First-principles data

- CuLiN$_2$Sr$_2$ (space group P4$_2$/mnm): r2SCAN shifted to the HSE06 gap n$_{⊥c}$ (λ = 589 nm) 2.80, index of refraction for c-polarized light (589 nm) 2.84
- Pb4As2S6ICl (space group Pmn21): r2SCAN shifted to the HSE06 gap + SOC refractive index along the a axis at 589 nm 3.14, real part of the refractive index for E ∥ b at 589 nm 3.42, index of refraction for c-polarized light (589 nm) 3.37
- Ba$_2$Ge$_2$Se$_5$ (space group Pnma): r2SCAN+rVV10 shifted to the HSE06 gap refractive index along the a axis at 589 nm 3.06, real part of the refractive index for E ∥ b at 589 nm 3.27, index of refraction for c-polarized light (589 nm) 2.93
- RbKBa2Br6 (space group R3): r2SCAN+rVV10 shifted to the HSE06 gap n$_{⊥c}$ (λ = 589 nm) 1.68, index of refraction for c-polarized light (589 nm) 1.66
- IrO$_7$Y$_3$ (space group P2$_1$/m): r2SCAN shifted to the HSE06 gap real part of the refractive index for E ∥ b at 589 nm 1.84, refractive index at 589 nm at 8° to the c axis 2.33, 589 nm index of refraction with vibration direction approximately normal to (100) 2.74
- TlInAs2O7 (space group P-1): r2SCAN shifted to the HSE06 gap 589 nm refractive index along an indicatrix axis inclined at 43° to b 1.86, refractive index at 589 nm for light polarized at 36° to a 1.87, refractive index at 589 nm at 53° to the c axis 1.87
- defect chalcopyrite cadmium aluminum selenide: r2SCAN+rVV10 shifted to the HSE06 gap n$_{⊥c}$ (λ = 589 nm) 2.51, index of refraction for c-polarized light (589 nm) 2.49
- Br$_2$OPu$_2$Se (space group Pmc2$_1$): r2SCAN+rVV10 shifted to the HSE06 gap refractive index along the a axis at 589 nm 2.92, real part of the refractive index for E ∥ b at 589 nm 2.33, index of refraction for c-polarized light (589 nm) 3.07
- O$_7$Pr$_3$Ru (space group Amm2): r2SCAN shifted to the HSE06 gap refractive index along the a axis at 589 nm 2.42, real part of the refractive index for E ∥ b at 589 nm 2.44, index of refraction for c-polarized light (589 nm) 2.39
- GaInS$_3$SeZn (space group P1): r2SCAN shifted to the HSE06 gap refractive index at 589 nm for light polarized at 33° to a 2.51, refractive index at 589 nm at 44° to the c axis 2.51, 589 nm refractive index along an indicatrix axis inclined at 37° to b 2.54
- BaAg(CO3)2 (space group C2/c): r2SCAN shifted to the HSE06 gap index of refraction for 589 nm light polarized perpendicular to the bc-plane 1.10, index of refraction for c-polarized light (589 nm) 1.70, real part of the refractive index for E ∥ b at 589 nm 2.94
- Cl$_5$PbRb$_3$ (space group Pnma): r2SCAN+rVV10 shifted to the HSE06 gap refractive index along the a axis at 589 nm 1.78, real part of the refractive index for E ∥ b at 589 nm 1.81, index of refraction for c-polarized light (589 nm) 1.80